First-principles data

## MnSn₂O₂Br₂ (space group C2/m)
r2SCAN+U+rVV10 results
energy above hull (E_hull): 7 meV/atom
calculated density: 5.38 g/cm^3
DFT+SOC formation energy: -1.376 eV atom⁻¹